Calculated properties

Crystal, Symmetry, Theory, Unit cell volume (24 atoms) [Å³], Volume per atom [Å³]
MgCuBe, Cmcm, r2SCAN, 305.3, 12.72